Calculated properties

| compound | space group | functional | result |
|---|---|---|---|
| bcc La | - | WC | volume of the unit cell 69.45 Å³; number of atoms in the cell 2 |
| hexagonal GeSb$_4$Te$_7$ | P$\bar{3}$m1, No. 164 | PBE+D2 | volume of the unit cell (12 atoms) 372.3 Å³; volume per atom 31.03 Å³ |
| mawbyite (H$_2$PbFe$_2$As$_2$O$_{10}$) | - | GGA-PBE | volume of the unit cell 409.5 Å³; number of atoms in the cell 34; volume per atom 12.05 Å³ |
| Li$_2$CuAl | F$\bar{4}$3m, No. 216 | r²SCAN | volume of the unit cell (Z = 4) 217.4 Å³ |
| La$_2$Zn$_3$ | Cmcm, No. 63 | r²SCAN | volume of the unit cell (20 atoms) 487.4 Å³; volume per atom 24.37 Å³ |
| TaNi6Al | P4/mmm | GGA-PBEsol | volume of the unit cell (Z = 1) 91.06 Å³ |
| Cd$_4$FeOTeSe$_3$ | P1, No. 1 | r²SCAN | volume of the unit cell (Z = 1) 257.2 Å³ |
| K$_2$Na$_3$B$_3$ | P$\bar{3}$m1, No. 164 | r²SCAN | volume of the unit cell (Z = 4) 1132 Å³; volume per atom 35.36 Å³ |